Calculated properties

With HSE, we obtain for ZnRb2F6 [Fm-3m] a calculated band gap of 2.08 eV.
Calculations on RuLiCs2Br6 [P-3m1] with r2SCAN+rVV10 yield an elastic tensor component C11 of 34.3 GPa, an elastic tensor component C12 of 13.6 GPa, an elastic tensor component C13 of 6.4 GPa, an elastic tensor component C33 of 37.3 GPa, an elastic tensor component C44 of 5.1 GPa and an elastic tensor component C14 of 1.3 GPa.
Calculations on the boron–sulfur complex (B_Si–S_Si) in elemental silicon (Si) with r²SCAN yield a binding energy of the complex (B_Si′ + S_Si^{••} → (B_Si–S_Si)^{•}, isolated defects minus complex) of 0.72 eV and a binding energy of the complex (B_Si′ + S_Si^{•} → (B_Si–S_Si)^{×}, isolated defects minus complex) of 0.42 eV.
Calculations on RhCoSr2O5 [Cmc21] with r2SCAN+U yield a hull distance of 59 meV per atom and a mass density of 5.99 g cm⁻³.
Calculations on MoTi2Ta2P5 [P-6m2] with PET-OMat-S (machine-learned potential) yield a lowest optical-branch frequency at the BZ center (negative for an imaginary mode) of 77.01 cm^-1.
With r²SCAN, we obtain for CuFe2Ge2 [Pmma] a ΔE for the lowest-energy site swap of two unlike atoms of 0.58 eV.
With r²SCAN, we obtain for Pd3Sc2Si5 [Ibam] a resistivity–mean free path product along the worst axis of 39.2 ×10⁻¹⁶ Ω m².
Calculations on TiWSSe3 [C2/m] (external pressure of 1.5 GPa) with r2SCAN+D3(BJ) yield a mean atomic volume of 20.0 Å³/atom.
With r²SCAN, we obtain for BiCa6O8 [Fm-3m] a volume-normalised absorption cross-section of a small spherical particle in water over 400–700 nm of 1.6 μm²/μm³ and a volume-normalised absorption cross-section of a small spherical particle in water over 700–1350 nm of 0.36 μm²/μm³.
Calculations on SnCs2Cl4I2 [I4/mmm] with GW (G0W0@r2SCAN) yield an onset of the high-absorption region (α ≥ 10/μm) of 4.681 eV, a reflectance (589 nm) of 7.920 %, a 589 nm refractive index of 1.783, an optical constant k at λ = 589 nm of 0.000, a 193 nm refractive index of 1.958 and an optical constant k at λ = 193 nm of 0.052.
Calculations on CdCu2SiTeSe3 [Cm] with r2SCAN with spin–orbit coupling (remark: The undoped crystal's own electrons and holes change the coefficient by 10 μV/K or more up to 10¹⁸ per cm³ at 600 K and up to 10¹⁹ at 900 K, and the second set's often at heavier doping and lower temperature too. Those values, of which some even have their sign reversed, hang on the gap, and on giving electrons and holes the same relaxation time. r2SCAN usually makes a gap too narrow. HSE06 gives these bands a gap of 1.28 eV) yield a Seebeck coefficient at zero doping and T = 600 K of -384 uV/K and a Seebeck coefficient at zero doping and T = 900 K of -262 uV/K.
Calculations on Sc2Se3 [Fddd] with r2SCANh yield a net magnetic moment μ of 0.00 μ_B/atom.
With r2SCAN+U, we obtain for URbBr4 [C2/c] a ΔEf of -1.84 eV per atom.
Calculations on RhLiNa2H4 [I4/mmm] with r²SCAN yield a mass density of 3.08 g cm⁻³, a decomposition energy (negative if stable) of 39 meV per atom and a crystal binding energy relative to isolated atoms of 2.67 eV per atom.
With r2SCAN with spin–orbit coupling, we obtain for positive charge carriers (holes) in PdLi2O2 [Immm] a Seebeck coefficient S at T = 900 K and doping concentration 1e+18 cm⁻³ of 860 uV/K, a Seebeck coefficient S at T = 900 K and doping concentration 1e+19 cm⁻³ of 668 uV/K, a Seebeck coefficient S at T = 900 K and doping concentration 1e+20 cm⁻³ of 470 uV/K and a Seebeck coefficient S at T = 900 K and doping concentration 1e+21 cm⁻³ of 274 uV/K.
With r²SCAN, we obtain for hafnium germanate (HfGeO4) [C2/m] (lattice parameters set to TiGeO4 values) a mean nearest-neighbor separation of 1.862 Å and an avg. NN distance at the Hf site (6 neighbors) of 1.990 Å.
With r2SCAN+rVV10, we obtain for C4H10TeS2Br4 [P1] an effective mass of holes at an angle of 25° to [011] of 2.8 m_e, an effective mass of holes at an angle of 11° to [1−11] of 7.0 m_e and an effective mass of holes at an angle of 21° to [110] of 13 m_e.
Calculations on SrBaPF [P4/nmm] with r²SCAN yield a ΔEf of -2.22 eV per atom.
With r²SCAN, we obtain for GaNbCo2 [P63/mmc] a magnitude of CQ(Nb) of 38.2 MHz, a frequency of the uppermost Nb NQR line of 6.35 MHz, a Vzz at the Ga nucleus of 9.85 ×10²¹ V/m², an EFG asymmetry (Ga) of 0.17, a magnitude of CQ(Ga) of 40.7 MHz and a frequency of the uppermost Ga NQR line of 20.5 MHz.
With SevenNet-0 (machine-learned potential), we obtain for CrThS3 [Pnma] (remark: not the ground state) a mean atomic volume of 20.8 Å³/atom.
With r²SCAN, we obtain for BiInSc6 [P4/mmm] an interband ε2 at 0.5 eV of 59, an interband ε2 at 0.75 eV of 39, an interband ε2 at 1 eV of 25, an interband ε2 at 1.25 eV of 17, an interband ε2 at 1.5 eV of 15 and an interband ε2 at 2 eV of 14.
With r2SCAN+U, we obtain for nickel(II) chromate (NiCrO4) [Cmcm] a magnitude of CQ(Cr) of 7.20 MHz and a frequency of the uppermost Cr NQR line of 3.78 MHz.
Calculations on indium(II) sulfide (InS) [Pnnm] with r²SCAN yield a magnitude of CQ(S) of 10.8 MHz and a frequency of the uppermost S NQR line of 5.52 MHz.
With r²SCAN, we obtain for Ti2CP [P63/mmc] a G-modulus of 126 GPa, a Young's modulus of 311 GPa, a lateral contraction ratio ν of 0.23, a mass density of 4.57 g cm⁻³, an incompressibility K of 193 GPa and an AU of 0.46.